Computed values

| Compound | Space group | System | Functional | Result |
|---|---|---|---|---|
| Ga₄Co₂Hf₃ | P6̄ | - | DFT (r2SCAN) | energy above hull (E_hull) 0.0 meV atom⁻¹; atomisation energy per atom 4.96 eV atom⁻¹; DOS at the Fermi level 0.36 per eV per atom; band-structure Sommerfeld coefficient γ_band 7.56 mJ/(mol K²); density ρ 10.96 g/cm^3; spin-orbit-corrected formation energy per atom -0.533 eV atom⁻¹ |
| Pd2Ni3 | R-3m | (10-11) surface, 4.5 Å film | PBEsol+DMFT | γel 106.65 mJ/(mol K²) |